| crystal | symmetry | case | method | result |
|---|---|---|---|---|
| Pt$_{3}$Ni$_{6}$LaCa$_{2}$ | R$\bar{3}$m | - | r²SCAN | convex hull distance ΔE$_{hull}$ 92 meV/atom; cohesion energy 4.89 eV per atom; DOS at E$_{F}$ 0.55 per eV per atom; Sommerfeld constant without mass enhancement 15.7 mJ/(mol K²); density 9.95 g cm⁻³; ΔH$_{f}$ (incl. SOC) -0.454 eV per atom |
| LiBaAs | P-6m2 | - | r2SCAN+rVV10 | S$_{vib}$ at 50 K 15.9 J/(mol K); S$_{vib}$ at 100 K 42.0 J/(mol K); S$_{vib}$ at 200 K 80.4 J/(mol K); S$_{vib}$ at 298 K 106.8 J/(mol K); S$_{vib}$ at 600 K 156.9 J/(mol K); S$_{vib}$ at 1000 K 194.4 J/(mol K) |
| Ni$_{2}$W | I4/mmm | cell parameters taken from NbNi$_{2}$ | PBEsol+DMFT | electronic specific-heat coefficient γ 4.593 mJ/(mol K²) |
| TiBiF$_{7}$ | P2$_{1}$ | - | a learned potential, harmonic, at constant volume, on a structure that the potential relaxed and DFT didn't | lattice specific heat C$_{v}$ at 298 K (harmonic phonons, ML potential) 189.0 J/(mol K) |
| Ca2SnO4 | P-62m | - | r2SCAN, harmonic, at constant volume | harmonic heat capacity C$_{V}$ at 298 K (r2SCAN) 140.0 J/(mol K) |
| Zr3V3N | Fd-3m | - | r²SCAN | convex hull distance ΔE$_{hull}$ 16 meV/atom; cohesion energy 5.70 eV per atom; DOS at E$_{F}$ 0.81 per eV per atom; Sommerfeld constant without mass enhancement 13.30 mJ/(mol K²); density 6.48 g cm⁻³ |
| Pa$_{3}$Th$_{5}$N$_{8}$ | R$\bar{3}$m | - | r²SCAN | convex hull distance ΔE$_{hull}$ 3 meV/atom; cohesion energy 7.20 eV per atom; DOS at E$_{F}$ 0.48 per eV per atom; Sommerfeld constant without mass enhancement 18.1 mJ/(mol K²); density 12.44 g cm⁻³; ΔH$_{f}$ (incl. SOC) -1.756 eV per atom |
| Ba2Zn3GaAl4 | P-4m2 | - | r²SCAN | convex hull distance ΔE$_{hull}$ 34 meV/atom; cohesion energy 2.87 eV per atom; DOS at E$_{F}$ 0.34 per eV per atom; Sommerfeld constant without mass enhancement 8.1 mJ/(mol K²); density 4.80 g cm⁻³ |